DFT results

With r²SCAN+rVV10, we obtain for tetragonal Ga2BiSb (I-42d) a unit cell volume (Z = 4) of 478.7 Å³.
Calculations on triclinic BiZn2VO6 (P-1) with r²SCAN yield a unit cell volume (Z = 2) of 259.8 Å³ and a volume per atom of 12.99 Å³.
Calculations on triclinic Pb2Te3 (P1) with r²SCAN yield a unit cell volume (Z = 2) of 350.1 Å³ and a volume per atom of 35.01 Å³.
Calculations on monoclinic Au2Ag8In (C2/m) with SevenNet-0 (machine-learned potential) yield a volume of the conventional unit cell (Z = 2) of 405.2 Å³.
Calculations on tetragonal Ru4IrNiAl6 (P4mm) with SevenNet-l3i5 (machine-learned potential) yield a unit cell volume (Z = 1) of 162.1 Å³ and a volume per atom of 13.51 Å³.
With r²SCAN, we obtain for cristobalite-type GeO2 (P4_12_12) a conventional cell volume of 176.3 Å³ and a number of atoms in the cell of 12.
With r²SCAN+U+rVV10, we obtain for triclinic Mn3Fe4V6O24 (P-1) a unit-cell volume of 464.7 Å³ and a number of atoms in the cell of 37.
With r²SCAN+rVV10, we obtain for trigonal CsTl2Fe3O6 (P321) a unit cell volume of 397.2 Å³ and a number of formula units Z of 2.
With r²SCAN, we obtain for tetragonal SrMgMn2Ge2 (P4/nmm) a conventional cell volume (12 atoms) of 252.1 Å³ and a volume per atom of 21.01 Å³.
With r²SCAN+rVV10, we obtain for monoclinic MnPt2Se6 (C2/m) a conventional cell volume of 402.5 Å³ and a number of formula units Z of 2.
With r²SCAN+U, we obtain for orthorhombic LiCrTcO4 (C222_1) a unit-cell volume (56 atoms) of 584.1 Å³ and a volume per atom of 10.43 Å³.
With r²SCAN, we obtain for trigonal Hg2SeS (P3m1) a unit cell volume of 111.5 Å³, a number of formula units Z of 1 and a volume per atom of 27.88 Å³.
Calculations on rhombohedral BaZn3Si (R3m) with r²SCAN yield a conventional cell volume (hexagonal axes) of 345.5 Å³ and a number of formula units Z of 3.
Calculations on chalcopyrite CuGaS2 with PET-OMAD-S (machine-learned potential) yield a unit cell volume of 292.3 Å³ and a number of atoms in the cell of 16.
With r²SCAN+rVV10, we obtain for CaSbS2Br (Pnma) a unit cell volume (Z = 4) of 529.0 Å³.
With PBE+D3(BJ), we obtain for orthorhombic ScB3N4 (Pmm2) a conventional cell volume (8 atoms) of 84.98 Å³ and a volume per atom of 10.62 Å³.